DFT results

crystal & symmetry & method & entropy of lattice vibrations at 50 K [J/(mol K)] & entropy of lattice vibrations at 100 K [J/(mol K)] & entropy of lattice vibrations at 200 K [J/(mol K)] & entropy of lattice vibrations at 298 K [J/(mol K)] & entropy of lattice vibrations at 600 K [J/(mol K)] & entropy of lattice vibrations at 1000 K [J/(mol K)] & lab value \\
\hline
CF-type monocalcium aluminate (CaAl2O4) & - & r2SCAN & 1.4 & 9.1 & 46.2 & 86.8 & 186.2 & 270.2 & CaAl2O4 (orthorhombic): standard entropy 114 J/(mol K) \\
trigonal Nb$_3$SeI$_3$Br$_4$ & P3m1, #156 & r2SCAN+rVV10 & 58 & 161 & 315 & 416 & 603 & 741 & - \\
type-d potassium copper fluoride (KCuF3) & - & r2SCAN & 11.5 & 44.0 & 102.0 & 144.0 & 226.0 & 288.5 & - \\
orthorhombic Na$_3$LiP$_2$O$_7$ & C222$_1$, #20 & r2SCAN & 20 & 69 & 168 & 248 & 429 & 581 & - \\
tetragonal MgAl$_2$GeN$_4$ & I$\bar{4}$2m, #121 & r2SCAN & 1.6 & 12.8 & 52.0 & 94.4 & 202.4 & 296.8 & - \\
SrTeO3·H2O & P21/c & r2SCAN+rVV10 & 17.6 & 52.8 & 114.4 & 162.4 & 265.6 & 352.8 & - \\
cubic Na$_4$Ga$_3$Si$_3$O$_{12}$Cl & P$\bar{4}$3n, #218 & r2SCAN & 37 & 126 & 308 & 455 & 782 & 1056 & - \\
perovskite YRuO$_3$ & - & r2SCAN & 4.5 & 21.5 & 60.5 & 95.5 & 171.0 & 232.0 & - \\